Calculated properties

Within r²SCAN, Mg12AlB17O39 (I-4) is found to have a bulk modulus B0 of 171 GPa.